{"formula": "(110) CuAgCo surface", "sg": "C2/m", "case": "slab thickness = 10.1 Å", "xc": "PBEsol", "surface energy [J/m²]": 1.68}
{"formula": "(12-32) ScAsO3 surface", "sg": "R3m", "xc": "r²SCAN", "surface energy [J/m²]": 0.87}
{"formula": "(001) IrGd3 surface", "sg": "Pnma", "case": "terminated by Ir over Gd", "xc": "r²SCAN", "surface energy [J/m²]": 1.04}
{"formula": "(331) TlS surface", "sg": "Fm-3m", "xc": "r²SCAN", "surface energy [J/m²]": 0.17}